{"formula": "AgInTeSe", "sg": "I2₁2₁2₁, orthorhombic", "case": "temperature: 600, bands: hse06, carriers: electrons, doping: 19", "xc": "AMSET without the carriers' screening of phonons (r²SCAN's bands fitted to HSE06's, with spin-orbit coupling)", "Seebeck coefficient calculated with AMSET at 600 K and an electron concentration of 10¹⁹ cm⁻³ [μV/K]": -125}